Simulation summary

Crystal & Symmetry & Case & Theory & Remark & ΔE$_f$ [eV per atom] & experiment \\
\hline
AgCu$_4$Hf & F$\bar{4}$3m & - & r²SCAN & - & -0.1 & - \\
LiBSe$_2$ & I$\bar{4}$2d & - & r²SCAN & - & -0.7 & - \\
AlMo3N5 & C2221 & - & r²SCAN & - & -0.8 & - \\
InZnPd & Cmcm & - & r²SCAN & - & -0.4 & - \\
MoN (molybdenum mononitride) & P6$_3$/mmc & - & r²SCAN & - & -0.5 & MoN (phase not stated): formation enthalpy = -70 kJ/mol, or -0.363 eV/atom \\
Nb2Mn3Ge & R-3m & - & LDA & doubtful: it includes the strain energy of another functional's geometry & -0.2 & - \\
ThPoSe & Pnma & - & r2SCAN+rVV10 & - & -1.6 & - \\
YGa4AlP6 & P3m1 & - & r²SCAN & - & -0.6 & - \\
YNbO$_4$ (yttrium orthoniobate) & P2/c & - & GGA-PBEsol & - & -3.3 & - \\
Zr$_2$Ca$_2$S$_3$O$_3$ & Fmm2 & - & r²SCAN & - & -2.8 & - \\
PdCa$_3$Sb$_2$ & Pnma & - & r2SCAN+rVV10 & - & -1.1 & - \\
Pt$_6$WMg & Fm$\bar{3}$m & - & r²SCAN & - & -0.5 & - \\
Na2ZnSe2 & Ibam & - & r²SCAN & - & -1.1 & - \\
SnNiCu & P$\bar{6}$2m & - & HSE & - & 0.0 & - \\
CsCl2 & I4/mmm & - & r2SCAN+rVV10 & - & -1.6 & - \\
GaPtNb & F$\bar{4}$3m & - & r²SCAN & - & -0.7 & - \\
α-elemental chromium & - & no spin & r²SCAN & - & 0.3 & - \\
Pd$_3$NiSr$_2$ & R$\bar{3}$m & - & r²SCAN & - & -0.5 & - \\
Zn$_4$Pt$_5$Rh & P4/mmm & - & r²SCAN & - & -0.5 & - \\
TaNbMoSi6 & #3 & - & r²SCAN & - & -0.5 & - \\
hexagonal GaTe & P63/mmc & no spin & r2SCAN+rVV10 & - & -0.4 & GaTe (C2/m): formation enthalpy = -0.40835 eV/atom (298 K, calorimetry) \\
PrPd2Ge & #62 & - & r²SCAN & - & -0.9 & - \\
Al$_3$Mn$_2$Si & Fd$\bar{3}$m & - & r²SCAN & - & -0.2 & - \\
monoclinic InVO4 & C2/m & - & HSE & doubtful: it includes the strain energy of another functional's geometry & -2.1 & - \\